First-principles data

Crystal, Space group, System, Theory, Remark, Result
Ba₈AuAg₃, R3̄m, "neutral V_Ag defect, 24-atom supercell, referenced to the pure elements", PET-MAD-S 1.6 (machine-learned potential), -, formation energy 0.45 eV
LaIrZn, P6̄m2, +1.6% uniaxial deformation along [11̄00], r²SCAN+SOC, -, "density of states within about 0.2 eV of the Fermi level 0.476 states/eV per atom; mean Fermi velocity 3.924 10⁵ m/s; energy relative to the unstrained cell -0.108 meV/atom; uniaxial stress, positive in tension -0.196 GPa"
ThAu₂Al₂, P4/nmm, -, PBEsol + spin-orbit coupling, -, superconducting gap 0.018 meV; London penetration depth 56 nm; coherence length 4700 nm; Sommerfeld coefficient with phonon enhancement 7.1 mJ/(K² mol of formula units); states of both spins at Fermi level 0.44 per eV per atom; plasma energy 4.1 eV
potassium lutetium diphosphate, P2₁/c, -, r²SCAN, -, electron effective mass 0.54 electron masses
Pnma NiSi(111) on R-3m Ba2PCl(0001), -, -, r²SCAN+rVV10 with HSE06 band edges, this method failed a lab check: a barrier's change between two metals on one substrate, electron barrier 1.44 eV; hole barrier 0.379 eV
RbMg₃ZnPAs₂, Pmm2, -, HSE06, -, volume 24.7 Å³ per atom
AgAsO₄, C2/c, -, r²SCAN, -, electron Frohlich coupling 2.02; electron polaron binding 137 meV; hole Frohlich coupling 2.21; hole polaron binding 152 meV
NaAgReCl₆, P3̄1c, -, r²SCAN+rVV10, -, formation energy -1.14 eV per atom
MgSbTe2Br, C2/m, -, PBEsol, -, static dielectric constant 25.4
LiHg₂GaTe₄, I4̄2m, -, PBEsol, -, elastic Debye temperature 150.7 K
Sc₅Zr₅Sn₆, Amm2, -, r²SCAN, -, formation energy -0.67 eV per atom
Cu₂GaAlO₄, P3̄m1, "Si_Ga defect, under the most favorable growth conditions for the defect", r²SCAN with HSE06 band edges, -, formation energy with Fermi level at valence band top (charge +1) 0.03 eV; formation energy with Fermi level at valence band top (charge 0) 2.83 eV